Calculated properties

[r2SCAN with HSE06 band edges] grossular garnet Ca₃Al₂Si₃O₁₂, Si_Al defect, in the growth that favours it most: defect formation enthalpy with the Fermi energy at midgap = 0.36 eV
[r2SCAN with HSE06 band edges] CsCdP₃O₉ (Pnma), V_Cd defect, in the growth that favours it most (remark: further charges may be stable): defect formation enthalpy with the Fermi energy at midgap = 1.47 eV
[r2SCAN with HSE06 band edges] Dy2O3 (Ia-3), interstitial Li, in the growth that favours it most (remark: further charges may be stable): defect formation enthalpy with the Fermi energy at midgap = -0.93 eV
[r2SCAN with HSE06 band edges] YSc₃O₆ (P2₁/m), Zr_Y defect, in the growth that favours it most (remark: further charges may be stable): defect formation enthalpy with the Fermi energy at midgap = -1.20 eV